Computed values

At the r²SCAN+rVV10 level, B3 In2 N4 P1 (R3m) shows a volume per atom of 10 Å³ per atom.
At the PBE level, Al3 Ti1 (P4/mmm) (lattice parameters set to CoAl$_3$ values) shows an electronic density of states near the Fermi level (within about 0.2 eV) of 0.730 states/eV per atom.